Calculated properties

CsErSe2 in R-3m by r2SCAN+rVV10 → density 6.07 g cm⁻³, ΔE vs. competing phases -93 meV per atom
BaAu11Ge in C2/m by r²SCAN → ε$_2$^inter(0.5 eV) 102, ε$_2$^inter(0.75 eV) 75, ε$_2$^inter(1 eV) 49, ε$_2$^inter(1.25 eV) 34, ε$_2$^inter(1.5 eV) 22, ε$_2$^inter(2 eV) 14
Ba$_6$ZrSe$_5$S$_3$ in No. 42 by r²SCAN → theoretical minimum direct band gap 2.368 eV
Ta$_2$WZrC$_4$ in No. 65 by MACE-MPA-0 (machine-learned potential) → E$_f$ -0.57 eV atom⁻¹
RbCrMoF$_6$ in No. 15 by r2SCAN+U → Bader partial charge averaged over Rb sites 0.94 e, Bader partial charge averaged over Cr sites 1.60 e, Bader partial charge averaged over Mo sites 2.15 e, Bader partial charge averaged over F sites -0.78 e
Mn$_5$OF$_{11}$ in No. 1 by r2SCAN+U → C44 29.3 GPa, C55 24.8 GPa, C66 28.8 GPa, C14 -7.6 GPa, C15 -2.5 GPa, C16 2.6 GPa
tetragonal CsZn₄BiAs₂ in P4/mmm, tetragonal, -2% [001] uniaxial strain by r²SCAN → wavenumber of the lowest-lying optical phonon at the Brillouin zone centre (negative if imaginary) -43.91 cm⁻¹
HfCuAu in P4/mmm by r²SCAN → E$_f$ -0.37 eV atom⁻¹
Y2RuZn in Fm-3m by r²SCAN → intraband plasma frequency 4.78 eV, root-mean-square Fermi velocity 5.57 ×10⁵ m/s, figure of merit ρ$_{0λ}$ 12.4 ×10⁻¹⁶ Ω m²
Ag3Pd3Te8 in R-3m by r2SCAN+rVV10 → V$_{zz}$(Pd) -2.30 ×10²¹ V/m², Pd quadrupolar asymmetry parameter η$_Q$ 0.46, magnitude of C$_Q$(Pd) 36.6 MHz, highest NQR transition frequency for Pd 10.6 MHz
V$_2$Mn in No. 63 by r²SCAN → NN V–Mn separation 2.51 angstrom, shortest V–V bond length 2.51 angstrom
Ba$_2$Cu$_3$P$_4$ in No. 72 by r²SCAN → average Bader volume of Ba 24.6 Å3, average Bader volume of Cu 13.4 Å3, average Bader volume of P 22.3 Å3
MgNi$_9$Sb$_2$ in No. 123 by r²SCAN → total spin moment (SOC included) 0.95 μB per formula unit
Ti$_3$Ni$_2$Al in No. 123 by vdW-DF-cx (remark: doubtful: it includes the strain energy of another functional's geometry) → E$_f$ -0.38 eV atom⁻¹
cubic potassium antimonide, V$_\text{K}$, site 8c at 0.25 0.25 0.25, in the growth that favours it most by r2SCAN+rVV10 with HSE06 band edges (remark: further charges may be stable) → E$_{form}$ at the VBM (q = 0) 0.12 eV, E$_{form}$ at the VBM (q = -1) 0.53 eV
NiMoO$_3$ in No. 148, +2% biaxial strain in the (0001) plane by LDA (VWN) → D(E) averaged from about 0.2 eV below to about 0.2 eV above E$_F$ 0.533 states/eV per atom, spin polarisation near the Fermi level -2.33 %, maximum spin magnetic moment on a single atom 0.948 μB